Formula & Symmetry & Functional & Result \\
\hline
cesium cadmium thallium chloride (CsCdTlCl6) & P312 & rev-vdW-DF2 & lowest zone-centre optic mode frequency (negative when imaginary) 35.60 cm-1 \\
aluminum ruthenium arsenide (AlRuAs) & P4/nmm & DFT-PBEsol & calculated band gap Eg 0.00 eV \\
scandium aluminum nitride (Sc2AlN) & P63/mmc & DFT (r2SCAN) & C_abs/V of a small sphere in water (400–700 nm) 22 μm²/μm³; C_abs/V of a small sphere in water (700–1350 nm) 7.5 μm²/μm³ \\
AgHg2GaS4 & I-42m & DFT (r2SCAN) & E_f -0.42 eV atom⁻¹ \\
HgCuAgSiS4 & I-4 & DFT (r2SCAN) & Si-site field-gradient asymmetry parameter 0.00; zz component of the S electric-field-gradient tensor in its principal axis system 9.04 ×10²¹ V/m²; S-site field-gradient asymmetry parameter 0.73; S quadrupolar coupling magnitude 15.2 MHz; highest nuclear quadrupole resonance frequency of sulfur 8.24 MHz \\
Ba3GaSe4Cl & Pnma & hybrid DFT (HSE06) & calculated direct band gap 3.70 eV; calculated E_gap with SO coupling 3.63 eV \\
Rb2PtBr2F4 & I4/mmm & DFT (r2SCAN) & volume 22.2 Å³/atom \\
Li6MgPb2 intermetallic & P-3m1 & DFT (r2SCAN) & CIE 1976 lightness 79; a* coordinate in CIELAB color space -2; colour coordinate b* -4; CIELAB chroma C* 4 \\
FeOSe & P21/c & DFT (r2SCAN) & rigidity modulus 43.3 GPa; tensile modulus 112 GPa; lateral contraction ratio ν 0.30; calculated density 5.87 g/cc; hydrostatic bulk modulus 89.2 GPa; Ranganathan–Ostoja-Starzewski anisotropy index 0.45 \\
rubidium lanthanum mercury telluride (RbLaHgTe3) & Cmcm & r²SCAN+rVV10 & zz component of the Rb electric-field-gradient tensor in its principal axis system 0.62 ×10²¹ V/m²; Rb quadrupolar coupling magnitude 1.99 MHz; highest nuclear quadrupole resonance frequency of rubidium 1.01 MHz; zz component of the La electric-field-gradient tensor in its principal axis system 4.79 ×10²¹ V/m² \\
Mn4NiIn5 intermetallic & P4/mmm & LAK & calculated band gap Eg 0.00 eV \\
yttrium uranium plutonium oxide (Y2UPuO8) & Pmmm & DFT (r2SCAN) & E_above_hull 11 meV/atom; E_coh 7.00 eV atom⁻¹; calculated density 8.64 g/cc; formation energy E_f calculated with spin–orbit coupling (SOC) -3.713 eV atom⁻¹ \\